{"compound": "Fr4HgBi2", "space_group": "No. 166", "method": "r2SCAN+rVV10", "energy spacing of the two uppermost valence bands [eV]": 0.34}
{"compound": "CaSn2GeTe4", "space_group": "No. 10", "method": "HSE", "calculated E_gap [eV]": 0.51}
{"compound": "Pd4S", "space_group": "P-421c", "system": "spin-orbit: if heavy", "method": "phonons alone in r2SCAN, at 300 K", "ρph(300 K) from r2SCAN with any SOC correction [μΩ cm]": 60.68, "electronic mean free path ℓ at room temperature from r²SCAN, with any spin–orbit coupling correction included [nm]": 3.7}
{"compound": "Na2PmYF8", "space_group": "No. 119", "method": "r²SCAN", "effective mass of electrons in the (001) plane [m₀]": 0.65, "electron m* (∥ c) [m₀]": 0.74}
{"compound": "BaMg2Sn4", "space_group": "No. 71", "method": "r²SCAN", "mean Bader basin volume V_Bader of Ba [Å^3]": 30.2, "mean Bader basin volume V_Bader of Mg [Å^3]": 8.4, "mean Bader basin volume V_Bader of Sn [Å^3]": 40.9}
{"compound": "Ba2NiTe3O12", "space_group": "R-3m", "method": "r2SCAN+U", "largest magnetic moment from the spin density integrated over an atomic sphere [Bohr magnetons]": 1.71}
{"compound": "Ga4TeSe3", "space_group": "P63mc", "system": "+1.5% uniaxial strain along [1-100]", "method": "LDA", "remark": "doubtful: the gap is so narrow that the bands may be inverted", "orientationally averaged effective hole mass (harmonic average) [m₀]": 0.091}
{"compound": "Ti4Ir5In", "space_group": "P4/mmm", "method": "r²SCAN", "volume-normalized absorption cross section of a small nanosphere in water (400–700 nm) [μm²/μm³]": 8.4, "volume-normalized absorption cross section of a small nanosphere in water (700–1350 nm) [μm²/μm³]": 6.5}